## orthorhombic Eu4IrPt3 (No. 25)
DFT (r2SCAN) results
unit cell volume (Z = 1): 191.3 Å³

## monoclinic AlB2Ga3N6 (No. 8)
DFT-LDA results
unit cell volume: 300.5 Å³
number of formula units Z: 2
volume per atom: 12.52 Å³

## CdZnO2 (R3m)
revTPSS results
unit cell volume (hexagonal axes): 170.2 Å³
number of atoms in the cell: 12

## monoclinic Ca2Pt2Sr3 (No. 12)
DFT (r2SCAN) results
unit cell volume: 466.3 Å³
number of atoms in the cell: 14

## hexagonal Be3Na2S4 (No. 187)
PET-OMat-S (machine-learned potential) results
unit cell volume (9 atoms): 183.7 Å³
volume per atom: 20.41 Å³

## Sn3S4Se2 (P-3m1)
optB88-vdW results
unit cell volume: 223.6 Å³
number of formula units Z: 1

## Sn2S3Se (P3m1)
rev-vdW-DF2 results
unit cell volume: 136.5 Å³
number of formula units Z: 1
volume per atom: 22.76 Å³

## trigonal Fe5O9Tl2 (No. 164)
DFT (r2SCAN) results
unit cell volume (16 atoms): 215.4 Å³
volume per atom: 13.46 Å³